Formula & Symmetry & System & Functional & Remark & Substitution energy [eV] \\
\hline
CdZnS2 & I-4m2 & Se substituting for S (next to 2 Cd and 2 Zn), 1 in 16 & GGA-PBEsol & - & 0.28 \\
Si7GeSn6 & Imm2, orthorhombic & Bi-on-Sn substitution (site 6 of 6), 1-in-12 replacement & HSE & doubtful: it includes the strain energy of another functional's geometry & 1.21 \\
triclinic CaSi2O5 & - & In-on-Si substitution (site 5 of 5), 1-in-8 replacement & r²SCAN & - & 6.98 \\
HfPt2S3Se3 & - & Te-on-S substitution (site 2 of 3) in a sheet, 1-in-9 replacement & r²SCAN & - & -0.06 \\
Mg2Ag2In & P4/mbm & Ga substituting for In, 1 in 6 & r2SCAN+D3(BJ)-ATM & - & 0.39 \\
U2SbN2 & P-3m1, trigonal & Se-on-Sb substitution, 1-in-6 replacement & GGA-PBEsol & - & -1.59 \\
Sr2CoGe2O7 & P-421m, tetragonal & Ga-on-Co substitution, 1-in-4 replacement & r²SCAN & - & -0.38 \\
TaAl2 & Pnma, orthorhombic & Ti-on-Ta substitution, 1-in-8 replacement & r²SCAN & - & -0.52 \\
BaAuSn & P63/mmc, hexagonal & Bi-on-Sn substitution, 1-in-8 replacement & GGA-PBEsol & - & -0.36 \\
LaScBi2O6 & R3, rhombohedral & Cd-on-Bi substitution (site 2 of 2), 1-in-6 replacement & PET-OMat-S (machine-learned potential) & - & 1.07 \\
La4BiAs2Se & P2/m & Mn substituting for Bi, 1 in 4 & GGA-PBEsol & - & 4.38 \\
CrPt4Cu3 & C2/m, monoclinic & Au-on-Cu substitution (next to 4 Cr and 8 Pt), 1-in-12 replacement & r²SCAN & - & 0.70 \\
CsCl-type RuSi & Pm-3m & Rh substituting for Si, 1 in 16 & optB88-vdW & doubtful: it includes the strain energy of another functional's geometry & 1.85 \\
PtCoO2 delafossite & - & Ga-on-Pt substitution, 1-in-7 replacement & GGA-PBEsol & - & -1.43 \\
kesterite copper zinc germanium sulfide & - & Ag-on-Cu substitution (site 1 of 2), 1-in-8 replacement & GGA-PBEsol & - & 0.60 \\
La2Pd3TiSn4 & C222 & Bi substituting for Sn (site 2 of 3), 1 in 12 & GGA-PBEsol & - & 0.68 \\
beta-InSe & P63/mmc & Sc substituting for Se, 1 in 16 & r²SCAN & doubtful: it includes the strain energy of another functional's geometry & 2.24 \\
FeSi-type TcSi & - & Pb-on-Si substitution, 1-in-16 replacement & optB86b-vdW & doubtful: it includes the strain energy of another functional's geometry & 3.43 \\
TiCo2Al2 & I4/mmm, tetragonal & Sn-on-Al substitution, 1-in-10 replacement & r²SCAN & doubtful: it includes the strain energy of another functional's geometry & 0.94 \\
Cs2SnCl4Br2 & I4/mmm & Te substituting for Cl, 1 in 16 & GGA-PBEsol & - & 2.84 \\
L10 manganese aluminum & - & Ga-on-Al substitution, 1-in-16 replacement & GGA-PBEsol & - & 0.16 \\
vacancy-ordered double perovskite rubidium hexaiodopalladate & - & Cs-on-Rb substitution, 1-in-8 replacement & HSE & - & -0.20 \\
Rh7Pt & Fm-3m, cubic & Cu-on-Pt substitution, 1-in-4 replacement & HSE & - & 0.54 \\
In & I4/mmm & Li substituting for In, 1 in 32 & vdW-DF-C09 & doubtful: it includes the strain energy of another functional's geometry & -0.47 \\
CsLiHgTe2 & I-4m2, tetragonal & Na-on-Li substitution, 1-in-5 replacement & r²SCAN & - & 0.21 \\
stibnite antimony trisulfide & Pnma, orthorhombic & Si-on-Sb substitution (3-fold site), 1-in-16 replacement & rVV10 & - & 0.57 \\
Sb8Se3 & C2/m & S substituting for Se (3-fold site), 1 in 9 & MS-PBEl & doubtful: it includes the strain energy of another functional's geometry & 0.22 \\
CuCdAlTe3 & Cm, monoclinic & Pb-on-Cu substitution, 1-in-6 replacement & PET-OMat-S (machine-learned potential) & - & 0.88 \\
ordered GeSb2Se1.5Te2.5 & Cm, monoclinic & Bi-on-Te substitution (site 5 of 5), 1-in-15 replacement & HSE & doubtful: it includes the strain energy of another functional's geometry & 0.51 \\
Sr2SnF8 & C2/m, monoclinic & Nb-on-Sn substitution, 1-in-4 replacement & HSE & - & -2.91 \\
Ge4Si3 & Cm, monoclinic & Al-on-Ge substitution (site 6 of 8), 1-in-24 replacement & HSE & doubtful: it includes the strain energy of another functional's geometry & 0.70 \\
ZnSiPAs & I212121, orthorhombic & Te-on-P substitution, 1-in-8 replacement & PET-OMAD-S (machine-learned potential) & - & 0.83 \\